NaSr(BF₄)(SO₄) (space group Pmmn, No. 59) / r2SCAN+U, scaled to measurement (remark: relaxed in a mixed state, so perhaps too high) / r2SCAN+U-derived photon energy of Mn(II) emission 2.50 eV
ordered Sr₀.₅Ca₀.₅SO₄ (space group Amm2, No. 38) / r2SCAN+U, scaled to measurement / r2SCAN+U-derived photon energy of Mn(II) emission 2.42 eV